DFT-HSE06 gives a tellurium interstitial in γ-tellurium dioxide a trap level Et − Ev (4+/2+) of 1.66 eV, a trap depth Ec − Et (4+/2+) of 2.59 eV, a trap level Et − Ev (2+/0) of 2.48 eV, a trap depth Ec − Et (2+/0) of 1.77 eV, a trap level Et − Ev (0/2-) of 3.15 eV and a trap depth Ec − Et (0/2-) of 1.09 eV.